DFT results

a Cr(110)/ZnO(10−10) (wurtzite type) stack was studied in r²SCAN+rVV10 (remark: this method failed a lab check: a work of adhesion's change between two substrates), where its interfacial cleavage energy equals 2.29 J/m^2, its work of adhesion Wad (at most 2γ_metal) equals 2.29 J/m^2 and its wetting angle θ equals 106 °.

Within r²SCAN+rVV10, P4/nmm NaMgAs(101) on C2/m Ga2O3(100) is found to have a work of separation (WoS) of 0.733 J/m^2, a closest atomic contact across the interface of 2.05 Å and an interface dipole potential of -1.03 eV.

Fm-3m Cu(111) on C2/c SnNb2O6(001) was studied in r²SCAN+rVV10 (remark: this method failed a lab check: work of separation), where its work of separation (WoS) equals 0.913 J/m^2.

Within r²SCAN+rVV10, a tetragonal Nb5Se4(110)/tetragonal AgAlSe2(110) stack, lattice match 2 (remark: this method failed a lab check: work of separation) is found to have a work of separation (WoS) of 0.641 J/m^2.

a pyrite-type RuSe2(100)/cubic InP(110) stack, lattice match 2 was studied in r²SCAN+rVV10, where its work of separation (WoS) equals 1.04 J/m^2, its closest atomic contact across the interface equals 2.37 Å and its interface dipole potential equals 0.0437 eV.

Within r²SCAN+rVV10, a γ′-Cu3Al(001)/hexagonal SrCuAs(0001) stack (remark: this method failed a lab check: work of separation) is found to have a work of separation (WoS) of 1.18 J/m^2.

Within r²SCAN+rVV10, Fm-3m Mg2Si(110) on Cmc21 Sr2Nb2O7(010) is found to have a work of separation (WoS) of 0.71 J/m^2 and a closest atomic contact across the interface of 1.76 Å.

a scheelite-type ZrGeO4(001)/orthorhombic BaBr2(100) stack was studied in r²SCAN+rVV10, where its work of separation (WoS) equals 0.498 J/m^2, its closest atomic contact across the interface equals 2.74 Å and its interface dipole potential equals -0.232 eV.

an orthorhombic La2TiO5(001)/zinc-blende AlSb(110) stack was studied in r²SCAN+rVV10, where its work of separation (WoS) equals 0.76 J/m^2, its closest atomic contact across the interface equals 1.74 Å and its interface dipole potential equals -1.52 eV.

Within r²SCAN+rVV10, an α-Pa(110)/rhombohedral Sb(0001) stack is found to have a work of separation (WoS) of 1.47 J/m^2, a closest atomic contact across the interface of 3.02 Å and a contact potential across the interface of -0.66 eV.

Within r²SCAN+rVV10, a tetragonal WB(001)/trigonal Ti3O(10-10) stack is found to have a work of separation (WoS) of 4.15 J/m^2, a closest atomic contact across the interface of 2.22 Å and a contact potential across the interface of 1.49 eV.

Cmc21 Zn2PN3(100) on R3m InGaZnO4(11-20) was studied in r²SCAN+rVV10, where its work of separation (WoS) equals 1.16 J/m^2, its closest atomic contact across the interface equals 2.01 Å and its interface dipole potential equals -0.17 eV.

a cubic BaO(100)/rhombohedral MgAl2Se4(0001) stack was studied in r²SCAN+rVV10, where its work of separation (WoS) equals 0.262 J/m^2, its closest atomic contact across the interface equals 3.59 Å and its interface dipole potential equals -0.226 eV.

a tetragonal AlInP2(100) [zincblende (110)]/orthorhombic Ca3AsN(100) stack was studied in r²SCAN+rVV10, where its work of separation (WoS) equals 1.41 J/m^2, its closest atomic contact across the interface equals 1.84 Å and its interface dipole potential equals 3.99 eV.

a tetragonal WB(001)/half-Heusler LiAlGe(110) stack was studied in r²SCAN+rVV10 (remark: this method failed a lab check: work of separation), where its work of separation (WoS) equals 2.10 J/m^2.

Pmn21 Ag3PS4(010) on P-3m1 SrMg2N2(0001) was studied in r²SCAN+rVV10, where its work of separation (WoS) equals 0.97 J/m^2, its closest atomic contact across the interface equals 2.33 Å and its interface dipole potential equals 1.86 eV.